GGA-PBE predicts that ramsdellite MnO2 in Pnma has a conventional cell volume of 122.3 Å³ and a number of formula units Z of 4.
rev-vdW-DF2 gives Pb4SnSe4Te in R3m a unit-cell volume (hexagonal axes) of 897.2 Å³ and a number of formula units Z of 3.